Y3RhIr2In2Ge (space group Amm2, orthorhombic) by r2SCAN meta-GGA => free-carrier plasma frequency 3.23 eV, root-mean-square Fermi velocity 3.61 ×10⁵ m/s, ρ0 × λ 18.8 ×10⁻¹⁶ Ω m², minimum unscreened plasma frequency 2.50 eV, highest plasma frequency ωp in any direction 4.23 eV, resistivity–mean free path product along the best axis 11.3 ×10⁻¹⁶ Ω m²
Zr3TaRu4 (space group R-3m, rhombohedral) by r2SCAN meta-GGA => free-carrier plasma frequency 4.77 eV, root-mean-square Fermi velocity 5.65 ×10⁵ m/s, ρ0 × λ 13.8 ×10⁻¹⁶ Ω m², minimum unscreened plasma frequency 4.58 eV, highest plasma frequency ωp in any direction 4.86 eV, resistivity–mean free path product along the best axis 13.5 ×10⁻¹⁶ Ω m²
La2MnVS6 (space group P2_1/c, monoclinic) by r2SCAN meta-GGA => free-carrier plasma frequency 0.24 eV, root-mean-square Fermi velocity 1.09 ×10⁵ m/s, ρ0 × λ 977 ×10⁻¹⁶ Ω m², minimum unscreened plasma frequency 0.20 eV, highest plasma frequency ωp in any direction 0.26 eV, resistivity–mean free path product along the best axis 834 ×10⁻¹⁶ Ω m²
LaYSi3 (space group Cmcm, orthorhombic) by r2SCAN meta-GGA => free-carrier plasma frequency 3.19 eV, root-mean-square Fermi velocity 4.70 ×10⁵ m/s, ρ0 × λ 24.6 ×10⁻¹⁶ Ω m², minimum unscreened plasma frequency 2.53 eV, highest plasma frequency ωp in any direction 4.16 eV, resistivity–mean free path product along the best axis 15.3 ×10⁻¹⁶ Ω m²
Sc5HfP6 (space group C2/m, monoclinic) by r2SCAN meta-GGA => free-carrier plasma frequency 3.70 eV, root-mean-square Fermi velocity 7.61 ×10⁵ m/s, ρ0 × λ 27.7 ×10⁻¹⁶ Ω m², minimum unscreened plasma frequency 3.62 eV, highest plasma frequency ωp in any direction 3.79 eV, resistivity–mean free path product along the best axis 26.2 ×10⁻¹⁶ Ω m²
La4FeZn (space group C2/c, monoclinic) by r2SCAN meta-GGA => free-carrier plasma frequency 1.87 eV, root-mean-square Fermi velocity 2.05 ×10⁵ m/s, ρ0 × λ 31.5 ×10⁻¹⁶ Ω m², minimum unscreened plasma frequency 1.82 eV, highest plasma frequency ωp in any direction 1.92 eV, resistivity–mean free path product along the best axis 30.1 ×10⁻¹⁶ Ω m²
BaMgInGe2 (space group I-4m2, tetragonal) by r2SCAN meta-GGA => free-carrier plasma frequency 4.06 eV, root-mean-square Fermi velocity 6.98 ×10⁵ m/s, ρ0 × λ 22.5 ×10⁻¹⁶ Ω m², minimum unscreened plasma frequency 2.81 eV, highest plasma frequency ωp in any direction 5.80 eV, resistivity–mean free path product along the best axis 11.6 ×10⁻¹⁶ Ω m²
Cu6AlSn (space group P-6m2, hexagonal) by r2SCAN meta-GGA => free-carrier plasma frequency 7.77 eV, root-mean-square Fermi velocity 10.3 ×10⁵ m/s, ρ0 × λ 8.62 ×10⁻¹⁶ Ω m², minimum unscreened plasma frequency 7.57 eV, highest plasma frequency ωp in any direction 8.15 eV, resistivity–mean free path product along the best axis 7.92 ×10⁻¹⁶ Ω m²
Zr3Mn8Zn (space group P3m1, trigonal) by r2SCAN meta-GGA => free-carrier plasma frequency 1.06 eV, root-mean-square Fermi velocity 0.99 ×10⁵ m/s, ρ0 × λ 48.4 ×10⁻¹⁶ Ω m², minimum unscreened plasma frequency 0.97 eV, highest plasma frequency ωp in any direction 1.10 eV, resistivity–mean free path product along the best axis 45.6 ×10⁻¹⁶ Ω m²
VP (space group Pnma) by r2SCAN meta-GGA => free-carrier plasma frequency 1.95 eV, root-mean-square Fermi velocity 2.36 ×10⁵ m/s, ρ0 × λ 31.8 ×10⁻¹⁶ Ω m², minimum unscreened plasma frequency 1.63 eV, highest plasma frequency ωp in any direction 2.24 eV, resistivity–mean free path product along the best axis 25.0 ×10⁻¹⁶ Ω m²
Nb2MnGa3 (space group R-3m, rhombohedral) by r2SCAN meta-GGA => free-carrier plasma frequency 2.03 eV, root-mean-square Fermi velocity 2.45 ×10⁵ m/s, ρ0 × λ 31.6 ×10⁻¹⁶ Ω m², minimum unscreened plasma frequency 1.94 eV, highest plasma frequency ωp in any direction 2.07 eV, resistivity–mean free path product along the best axis 31.2 ×10⁻¹⁶ Ω m²
Fe3InSn5 (space group P6/mmm, hexagonal) by r2SCAN meta-GGA => free-carrier plasma frequency 4.25 eV, root-mean-square Fermi velocity 6.51 ×10⁵ m/s, ρ0 × λ 20.2 ×10⁻¹⁶ Ω m², minimum unscreened plasma frequency 4.07 eV, highest plasma frequency ωp in any direction 4.33 eV, resistivity–mean free path product along the best axis 18.4 ×10⁻¹⁶ Ω m²